Calculated properties

At the r²SCAN level, the (-111) surface of CoNi<sub>7</sub>Si<sub>8</sub> [P-1, no. 2] shows a r2SCAN E<sub>ads</sub>(N<sub>2</sub>, molecular) of -0.64 eV. At the r²SCAN level, the (11-20) surface of ScRu<sub>3</sub>Al<sub>2</sub> [P-3m1, no. 164] shows a r2SCAN E<sub>ads</sub>(N<sub>2</sub>, molecular) of -1.82 eV.